Computed values

A (001) slab of LaMnSi in P4/nmm (top layer La, then Si) was studied in DFT (r2SCAN), where its outward relaxation of surface La atoms relative to the slab center equals -0.07 Å. Within DFT (r2SCAN), a (111) slab of L12 lanthanum tristannide (top layer LaSn3, then LaSn3) is found to have an outward relaxation of surface La atoms relative to the slab center of -0.15 Å and an outward relaxation of surface Sn atoms relative to the slab center of 0.02 Å. Within r²SCAN+rVV10, the (10-12) surface of BaAgBi in P63/mmc (ending in AgBi over 2 Ba) is found to have an outward relaxation of surface Ag atoms relative to the slab center of -0.40 Å and an outward relaxation of surface Bi atoms relative to the slab center of -0.01 Å. Within r²SCAN+rVV10, the (001) surface of AlPS4 in P-42c (ending in 2 S over AlP) is found to have an outward relaxation of surface S atoms relative to the slab center of 0.04 Å. A (114) slab of Y3Zn4Si4 in Immm (top layer Si, then Si and Zn) was studied in DFT (r2SCAN), where its outward relaxation of surface Si atoms relative to the slab center equals -0.04 Å. A (010) slab of Ba4MgSi2N6 in Fddd (top layer N, then Ba4MgSi2N4) was studied in DFT (r2SCAN), where its outward relaxation of surface N atoms relative to the slab center equals -0.28 Å. Within DFT (r2SCAN), a (100) slab of Ti4NiPd in P4/mmm (top layer half a plane of Ti2Pd, then Ti2Ni) is found to have an outward relaxation of surface Ti atoms relative to the slab center of -0.26 Å and an outward relaxation of surface Pd atoms relative to the slab center of -0.04 Å. The (001) surface of Tl5Te2Cl in I4/mcm (ending in half a plane of Cl over 2 Tl) was studied in r²SCAN+rVV10, where its outward relaxation of surface Cl atoms relative to the slab center equals -0.30 Å. Within r²SCAN+rVV10, a (01-1) slab of C2H16N4O18P2U2 in P-1 (top layer O, then OHN) is found to have an outward relaxation of surface O atoms relative to the slab center of -0.25 Å. Within DFT (r2SCAN), a (10-10) slab of Zr3Ti3SiAs2 in P-62m (top layer Zr, then As) is found to have an outward relaxation of surface Zr atoms relative to the slab center of -0.17 Å. Within r²SCAN+rVV10, a (11-20) slab of Cd5SeS4 in R3m (top layer Cd5SeS4, then Cd5SeS4) is found to have an outward relaxation of surface Se atoms relative to the slab center of 0.44 Å and an outward relaxation of surface S atoms relative to the slab center of 0.10 Å. A (100) slab of CaCuCrS3 in P2_1/m (top layer Cu, then S) was studied in DFT (r2SCAN), where its outward relaxation of surface Cu atoms relative to the slab center equals -0.21 Å.